In the lab, NH4H2PO4 (tetragonal, I-42d) shows a density of 1804 kg/m³ (298 K).
Task: estimate the r2SCAN+rVV10 result for NH4H2PO4 (space group P212121).
Answer: mass per unit volume 1.65 g cm⁻³, energy relative to competing phases 15 meV/atom and cohesive energy 4.09 eV atom⁻¹

Q: What does r²SCAN give for tetragonal Ti6MnCu4Cd2 (space group I4/mmm, #139)?
A: The mass per unit volume is 6.90 g cm⁻³, the energy relative to competing phases is 37 meV/atom, the cohesive energy is 3.87 eV atom⁻¹ and the density of states at the Fermi level is 0.51 per eV per atom.

Q: What does r²SCAN give for triclinic PdGa2O5 (space group P-1, #2)?
A: The mass per unit volume is 6.18 g cm⁻³, the energy relative to competing phases is 38 meV/atom and the cohesive energy is 4.43 eV atom⁻¹.

Task: estimate the HSE06 result for CePaC2 (space group R-3m).
Answer: mass per unit volume 9.27 g cm⁻³